Task: estimate the r2SCAN+rVV10, against HSE06's band edges result for Be on Al's site in MgAl2Te2S2 (space group P-3m1).
Answer: distance of the deepest charge transition level from the closer band edge 0.73 eV, acceptor CTL w.r.t. VBM 0.73 eV, classical barrier for nonradiative carrier capture 3.48 eV and E_peak of the acceptor emission 2.04 eV

Task: estimate the r2SCAN+rVV10, against HSE06's band edges result for the point defect Na_{Cd} in cubic MgCd3S4 (space group P-43m, No. 215).
Answer: distance of the deepest charge transition level from the closer band edge 0.64 eV and dopant acceptor ionisation energy from the valence-band edge 0.64 eV